Computed values

Formula; Space group; Functional; Result
TiTaN₂; P4/mmm, #123; PBE; "unit cell volume (Z = 1) 41.11 Å³; volume per atom 10.28 Å³"
Bi₂SbSe₃; P3̄m1, #164; r²SCAN; "conventional cell volume 163.8 Å³; number of atoms in the cell 6"
Ba₂SbCl; Pnma, #62; r2SCAN+rVV10; volume of the unit cell (Z = 4) 626.1 Å³
BaLaCuMnO₆; F4̄3m, #216; r²SCAN; "cell volume V 469.6 Å³; number of atoms in the cell 40"
NaVO2; C2/m; SevenNet-l3i5 (machine-learned potential); "unit-cell volume (Z = 2) 88.54 Å³; volume per atom 11.07 Å³"
Sc₄Zn₃Ga; R3̄m, #166; r²SCAN; volume of the conventional unit cell (hexagonal axes, 24 atoms) 443.8 Å³
AgV₂O₆; P1̄, #2; HSE06; "volume of the unit cell 126.1 Å³; number of formula units Z 1; volume per atom 14.01 Å³"
NiMo2O7; P2/c; r2SCAN+U+rVV10; cell volume (Z = 4) 445.6 Å³
LiCaPuF8; C2; r2SCAN+U; volume of the unit cell (Z = 2) 286.2 Å³
InGaNSb; R3m, #160; PBEsol; "cell volume V (hexagonal axes) 256.3 Å³; number of atoms in the cell 12"
2H-LiNbS2; P63/mmc; LDA; unit cell volume (8 atoms) 119.8 Å³
SrLa4Si3O13; P63; r²SCAN; cell volume (42 atoms) 591.4 Å³
Ba₂ZrTiSe₆; Pmm2, #25; PET-OMat-S (machine-learned potential); "unit cell volume 281.3 Å³; number of formula units Z 1"
Mo₂N (dimolybdenum nitride); I4₁/amd, #141; r²SCAN; unit cell volume (12 atoms) 143.5 Å³
TiPd₂Zn₃; P4mm, #99; PBEsol; volume of the conventional unit cell (6 atoms) 85.53 Å³
VRh; Cmmm, #65; r²SCAN; "cell volume V (Z = 4) 108.0 Å³; volume per atom 13.50 Å³"
Pd₂As; P6₃/mmc, #194; r²SCAN; "volume of the unit cell 93.30 Å³; number of formula units Z 2"
Li₂TlAlSe₂S₂; C2, #5; r2SCAN0; "unit-cell volume (16 atoms) 364.5 Å³; volume per atom 22.78 Å³"
Na₇Fe₃O₁₀; C2, #5; r2SCAN+U; "unit cell volume 440.0 Å³; number of formula units Z 2"
Li3MgPt4Zn4; Cm; PET-OMat-S (machine-learned potential); unit cell volume (24 atoms) 345.9 Å³
CoRh₂Se₄; C2/m, #12; r²SCAN; cell volume (14 atoms) 260.4 Å³
SnSiO4; P2221; AM05; "unit cell volume 218.8 Å³; number of formula units Z 2; volume per atom 18.24 Å³"
BaSrSb; P4/nmm, #129; PBEsol; unit cell volume (6 atoms) 231.6 Å³
MgTi(BO3)2; R-3; HSE06; conventional cell volume (hexagonal axes, Z = 3) 272.7 Å³